Computed values

Calculations on Hg2SO4F2 (space group No. 15) with G0W0 from r²SCAN yield a theoretical G₀W₀ gap of 3.28 eV.